Calculated properties

Crystal  Symmetry  Theory  Result
Bi2CuO4  P4/ncc  DFT-r2SCAN  11 component of the elastic stiffness tensor in Voigt notation 92.5 GPa; 12 component of the elastic stiffness tensor in Voigt notation 57.4 GPa; 13 component of the elastic stiffness tensor in Voigt notation 36.0 GPa; 33 component of the elastic stiffness tensor in Voigt notation 109 GPa; 44 component of the elastic stiffness tensor in Voigt notation 19.2 GPa; 66 component of the elastic stiffness tensor in Voigt notation 63.0 GPa
Sc8PtCu2 intermetallic  No. 12  DFT-r2SCAN  46 component of the elastic stiffness tensor in Voigt notation -2.0 GPa